formula, space group, theory, result
W₅NbTa₆, "Immm, orthorhombic", r²SCAN, formation energy relative to the convex hull 13 meV atom⁻¹; cohesive energy per atom 7.91 eV/atom; DOS at the Fermi level 0.85 per eV per atom; unenhanced Sommerfeld coefficient γ 23.9 mJ/(mol K²); crystal density 17.1 g cm⁻³; formation energy E_f calculated with spin–orbit coupling (SOC) -0.074 eV/atom
Si₃As₄, "P4̄3m, cubic", r²SCAN, vibrational entropy at 50 K 18.2 J/(mol K); vibrational entropy at 100 K 59.5 J/(mol K); vibrational entropy at 200 K 136.5 J/(mol K); vibrational entropy at 298 K 194.6 J/(mol K); vibrational entropy at 600 K 308.7 J/(mol K); vibrational entropy at 1000 K 395.5 J/(mol K)
PdKP, "P2₁/c, monoclinic", r²SCAN+rVV10, formation energy relative to the convex hull 8 meV atom⁻¹; cohesive energy per atom 3.53 eV/atom; DOS at the Fermi level 0.23 per eV per atom; unenhanced Sommerfeld coefficient γ 1.62 mJ/(mol K²); crystal density 4.13 g cm⁻³
Cr₃V₂, "I4/mmm, tetragonal", r²SCAN, formation energy relative to the convex hull 25 meV atom⁻¹; cohesive energy per atom 3.94 eV/atom; DOS at the Fermi level 0.77 per eV per atom; unenhanced Sommerfeld coefficient γ 9.10 mJ/(mol K²); crystal density 6.72 g cm⁻³
PaMnO₃, "R3̄c, rhombohedral", r²SCAN+U, formation energy relative to the convex hull 218 meV atom⁻¹; DOS at the Fermi level 0.06 per eV per atom; unenhanced Sommerfeld coefficient γ 0.75 mJ/(mol K²); crystal density 7.48 g cm⁻³; formation energy E_f calculated with spin–orbit coupling (SOC) -2.994 eV/atom
MnVP₂O₈F₂, "P1̄, triclinic", r²SCAN+U, heat capacity C_v at 50 K 29 J/(mol K); heat capacity C_v at 100 K 87 J/(mol K); heat capacity C_v at 200 K 178 J/(mol K); heat capacity C_v at 298 K 232 J/(mol K); heat capacity C_v at 600 K 305 J/(mol K); heat capacity C_v at 1000 K 332 J/(mol K)
AlB2N2P, I-4m2, PBEsol, S at 298.15 K 55.050 J/(mol K)
Cr3Mo3N5, Cm, "r²SCAN, harmonic", "first phonon band gap edge ratio from r2SCAN (upper/lower, 1 when there is no gap) 1; vibrational zero-point energy at the r²SCAN level 69.3 meV atom⁻¹; vib. entropy (298 K, r2SCAN) 182 J/(mol K)"